Computed values

Formula; Symmetry; Theory; Result
Nb2MoS6 (niobium molybdenum sulfide); C2/m; r²SCAN+rVV10; "free-carrier plasma frequency 1.55 eV; vF,rms 2.49 ×10⁵ m/s; figure of merit ρ0λ 55.8 ×10⁻¹⁶ Ω m²; lowest free-carrier plasma energy 0.90 eV; ωp,max 2.25 eV; ρλ along the most favorable axis 28.2 ×10⁻¹⁶ Ω m²"
Na3Mn4F12; Im-3; r²SCAN+U; "free-carrier plasma frequency 1.76 eV; vF,rms 2.97 ×10⁵ m/s; figure of merit ρ0λ 48.0 ×10⁻¹⁶ Ω m²; transport spin polarisation 100 %"
Ho7Rh3; P63mc; r2SCAN; "free-carrier plasma frequency 1.07 eV; vF,rms 1.50 ×10⁵ m/s; figure of merit ρ0λ 69.5 ×10⁻¹⁶ Ω m²; lowest free-carrier plasma energy 0.99 eV; ωp,max 1.20 eV; ρλ along the most favorable axis 57.9 ×10⁻¹⁶ Ω m²"
Zr6NbAu5 intermetallic; Cmmm; r2SCAN; "free-carrier plasma frequency 3.56 eV; vF,rms 3.24 ×10⁵ m/s; figure of merit ρ0λ 13.5 ×10⁻¹⁶ Ω m²; lowest free-carrier plasma energy 3.26 eV; ωp,max 4.05 eV; ρλ along the most favorable axis 10.7 ×10⁻¹⁶ Ω m²"
Zr4Nb2C3Sb3; C2/c; r2SCAN; "free-carrier plasma frequency 3.39 eV; vF,rms 3.96 ×10⁵ m/s; figure of merit ρ0λ 18.4 ×10⁻¹⁶ Ω m²; lowest free-carrier plasma energy 3.07 eV; ωp,max 3.65 eV; ρλ along the most favorable axis 15.6 ×10⁻¹⁶ Ω m²"
TiRhZn2 intermetallic; Pmmn; r2SCAN; "free-carrier plasma frequency 3.77 eV; vF,rms 4.16 ×10⁵ m/s; figure of merit ρ0λ 15.2 ×10⁻¹⁶ Ω m²; lowest free-carrier plasma energy 3.25 eV; ωp,max 4.07 eV; ρλ along the most favorable axis 14.6 ×10⁻¹⁶ Ω m²"
La12Si6Bi; Im-3; r2SCAN; "free-carrier plasma frequency 1.21 eV; vF,rms 1.33 ×10⁵ m/s; figure of merit ρ0λ 52.2 ×10⁻¹⁶ Ω m²; transport spin polarisation -2 %"
YMgAu6 intermetallic; C2/m; r2SCAN; "free-carrier plasma frequency 5.88 eV; vF,rms 8.74 ×10⁵ m/s; figure of merit ρ0λ 12.9 ×10⁻¹⁶ Ω m²; lowest free-carrier plasma energy 5.37 eV; ωp,max 6.19 eV; ρλ along the most favorable axis 11.6 ×10⁻¹⁶ Ω m²"
Mg2Ni3P (magnesium nickel phosphide); P6_3/mmc; r2SCAN; "free-carrier plasma frequency 3.08 eV; vF,rms 2.75 ×10⁵ m/s; figure of merit ρ0λ 16.6 ×10⁻¹⁶ Ω m²; lowest free-carrier plasma energy 2.57 eV; ωp,max 3.92 eV; ρλ along the most favorable axis 10.3 ×10⁻¹⁶ Ω m²"
Sc6SbS4; Cmcm; r2SCAN; "free-carrier plasma frequency 2.31 eV; vF,rms 2.41 ×10⁵ m/s; figure of merit ρ0λ 25.5 ×10⁻¹⁶ Ω m²; lowest free-carrier plasma energy 1.85 eV; ωp,max 2.82 eV; ρλ along the most favorable axis 19.0 ×10⁻¹⁶ Ω m²"
RhPdZnAl intermetallic; P4mm; r2SCAN; "free-carrier plasma frequency 5.53 eV; vF,rms 7.62 ×10⁵ m/s; figure of merit ρ0λ 13.7 ×10⁻¹⁶ Ω m²; lowest free-carrier plasma energy 4.76 eV; ωp,max 5.88 eV; ρλ along the most favorable axis 11.8 ×10⁻¹⁶ Ω m²"
CuGaAl2; P4/mmm; r2SCAN; "free-carrier plasma frequency 9.84 eV; vF,rms 13.9 ×10⁵ m/s; figure of merit ρ0λ 7.40 ×10⁻¹⁶ Ω m²; lowest free-carrier plasma energy 8.82 eV; ωp,max 10.32 eV; ρλ along the most favorable axis 6.84 ×10⁻¹⁶ Ω m²"